DFT results

CsAgZnTe2 (I-4m2) by r2SCAN+rVV10 -> density 5.97 g/cm³, cohesive energy 2.80 eV/atom